Calculated properties

At the r2SCAN level, AgZnGaTe3 in C2221 shows a modulus of rigidity of 20 GPa and a tensile modulus of 53 GPa.